Calculated properties

HfTiN2 (space group P4/mmm)
functional: PBE
cell volume: 42.90 Å³
number of atoms in the cell: 4

Ge3Si3N8 (space group P31c, trigonal)
functional: r²SCAN
cell volume: 317.2 Å³
number of atoms in the cell: 28

Mg2Ga (space group P-62c, hexagonal)
functional: SevenNet-0 (machine-learned potential)
cell volume: 370.7 Å³
number of atoms in the cell: 18

Sc3RuLi2 (space group P4/mmm, tetragonal)
functional: HSE06
remark: doubtful
cell volume: 123.7 Å³
number of atoms in the cell: 6

LuPt2Ge (space group Cmcm, orthorhombic)
functional: r²SCAN
cell volume (16 atoms): 279.2 Å³

CaAu6In2 (space group C2/m)
functional: r²SCAN
cell volume: 352.6 Å³
number of atoms in the cell: 18

LiNO3 (lithium nitrate) (space group R-3c, rhombohedral)
functional: rVV10
cell volume (hexagonal axes): 285.6 Å³
number of atoms in the cell: 30
volume per atom: 9.520 Å³

TaVO5 (space group Pnma, orthorhombic)
functional: r²SCAN
cell volume (Z = 4): 460.6 Å³
volume per atom: 16.45 Å³